Simulation summary

orthorhombic Cs<sub>2</sub>Te<sub>5</sub> in Cmcm, temperature: 300 K by r²SCAN+rVV10 → lattice thermal conductivity (k<sub>L</sub>) 0.64 W m-1 K-1, isotopically pure lattice thermal conductivity 0.65 W m-1 K-1, lattice thermal conductivity κ<sub>L</sub> for 100 nm grains 0.56 W m-1 K-1, phonon thermal diffusivity 0.66 mm²/s, C<sub>V</sub> per unit volume 0.98 MJ/(m³ K), heat-capacity-weighted anharmonic linewidth-to-frequency ratio in percent 4.0